Simulation summary

CsZnAsTe$_3$ (P2$_1$/m, No. 11) by r2SCAN+rVV10 => cell volume per atom 34.8 Å3/atom
cesium uranium oxide (Cs$_2$UO$_4$) (I4/mmm, No. 139) by HSE06 => theoretical direct band gap 3.841 eV
CaZrV2O8 (I-4m2), Ca vacancy by r2SCAN with HSE06 band edges (remark: further charges may be stable) => E(3+/4+) - E$_{VBM}$ 0.73 eV, E$_{CBM}$ - E(3+/4+) 3.25 eV, E(0/3+) - E$_{VBM}$ 1.17 eV, E$_{CBM}$ - E(0/3+) 2.81 eV, E(2-/0) - E$_{VBM}$ 1.53 eV, E$_{CBM}$ - E(2-/0) 2.45 eV
Zr2Ti4CrN7 (I4/mmm), V substituting for Ti (site 2 of 2), 25% V by PBEsol (remark: not the ground state; doubtful) => average DOS within approximately ±0.4 eV of the Fermi level 0.488 states/eV per atom, net spin magnetisation per cell 2.526 μB, highest spin moment of any atom 2.056 μB
Ni5S8 (F-43m) by r2SCAN => unscreened plasma frequency 2.17 eV, v$_F$,rms 2.69 ×10⁵ m/s, λ × ρ$_0$ 29.0 ×10⁻¹⁶ Ω m²
Hf$_2$BC (Amm2, No. 38) by PET-MAD-S 1.6 (machine-learned potential) => bulk modulus B 207 GPa
chromium aluminum silicide (CrAl$_4$Si$_2$) (Cmcm, No. 63) by r2SCAN => net magnetic moment μ 0.00 μB/atom
gallium nitride (GaN), Ga-vacancy-assisted migration of Ga-site Al, charge state -3 by r2SCAN => (0 0 1) in-plane migration barrier 2.23 eV, max. E$_{TS}$ over solute jumps 2.23 eV, upper bound to the energy barrier for migration in three dimensions 2.75 eV